1. RuSiAsP (Pnma): r²SCAN volume 16.3 Å³ per atom
2. Nb3Si5C6Ge2 (P3m1, No. 156): r2SCAN+rVV10 volume 13.3 Å³ per atom
3. HfTiNbGa (P4mm, No. 99): MACE-MPA-0 (machine-learned potential) volume 18.2 Å³ per atom
4. InTi4N3 (P63/mmc, No. 194): r²SCAN volume 11.8 Å³ per atom
5. La2Pd3CuSi4 (P-4m2, No. 115): r²SCAN volume 18.1 Å³ per atom
6. GdNi2SiH (Cmcm): r²SCAN volume 12.7 Å³ per atom
7. Ca5Sn2As6 (Pbam): r2SCAN+rVV10 volume 25.5 Å³ per atom
8. Rb3Y2CrSe6 (C2/m, No. 12): r2SCAN+rVV10 volume 28.3 Å³ per atom
9. Pd6BiAs (R-3m, No. 166), uniaxially strained by +1.5% along [0001]: r²SCAN volume 16.5 Å³ per atom
10. RhGa2Al6 (P-62m, No. 189): PET-OMat-S (machine-learned potential) volume 16.7 Å³ per atom
11. ZnPd2In (P4/mmm, No. 123): SevenNet-0 (machine-learned potential) volume 16.3 Å³ per atom
12. Zn2Co2N (P4/mmm, No. 123): MACE-MPA-0 (machine-learned potential) volume 11.2 Å³ per atom
13. Na3RuBr7 (Cm, No. 8): r2SCAN+rVV10 volume 31.7 Å³ per atom
14. CuMg2GaSe4 (I-4, No. 82): r2SCAN+rVV10 volume 23.7 Å³ per atom
15. Hf2TiIn (P4/mmm, No. 123): r²SCAN volume 20.6 Å³ per atom
16. La5Ag3 (P4/mmm, No. 123): r²SCAN volume 30.6 Å³ per atom
17. Pt2ZrIn (P63/mmc, No. 194): r²SCAN volume 18.7 Å³ per atom
18. Bi4GeSe3 (P2/c, No. 13): SevenNet-0 (machine-learned potential) (remark: doubtful: it relaxed to a cell whose proportions differ from the given one's by over 8%) volume 28.9 Å³ per atom
19. ordered Mg0.5Zn0.5LaIn (Cmme, No. 67): r²SCAN volume 27.8 Å³ per atom
20. LaCr2C2 (I4/mmm, No. 139): r²SCAN volume 13.2 Å³ per atom
21. HfCrIr6 (P4/mmm, No. 123): r²SCAN (remark: doubtful) volume 14.6 Å³ per atom
22. CaFeRuO4 (P21/m, No. 11): r2SCAN+U volume 10.8 Å³ per atom
23. La4PSeS2 (P2/m, No. 10): r2SCAN+rVV10 volume 26.5 Å³ per atom
24. Sr2Pd2Bi3 (Cmcm, No. 63): r2SCAN+rVV10 volume 27.6 Å³ per atom